## Cl1 O8 Se2 Y3 in Pnma
r2SCAN results
isochoric specific heat capacity (298 K): 0.467 kJ/(kg K)

## Nb4SnC2Se in P-6m2, 119Sn Mössbauer spectrum
r2SCAN results
chemical isomer shift of tin relative to SnO<sub>2</sub> or CaSnO<sub>3</sub>: 1.99 mm/s
Mössbauer quadrupole splitting of tin: 2.24 mm/s
EFG V<sub>zz</sub> (Sn): -27.0 ×10²¹ V/m²
tin electric field gradient (EFG) asymmetry parameter: 0.00

## Ir1 Ni2 Rh1 in Cm
r2SCAN results
Rh-site μ<sub>spin</sub> magnitude (incl. SOC): 0.30 μ_B
Ir-site μ<sub>spin</sub> magnitude (incl. SOC): 0.21 μ_B
total spin moment M<sub>spin</sub> with spin–orbit coupling (SOC): 1.59 μB per formula unit

## Fe1 O6 Ta2 in P4<sub>2</sub>/mnm, (001) surface, terminated by a half-occupied layer of FeO<sub>2</sub>, with Ta beneath
r²SCAN+U results
average surface stress (f<sub>xx</sub> + f<sub>yy</sub>)/2 (positive in tension): -2.0 N/m